Simulation summary

crystal; theory; remark; ideal work of separation (W_sep) [J m-2]; metal–substrate work of adhesion Wa (not exceeding 2σ_metal) [J m-2]; wetting angle θ [°]
Co(0001)/C-terminated W₂C(110) (ζ-Fe2N type); r2SCAN+rVV10; this method failed its lab check; 3.53; 3.53; 67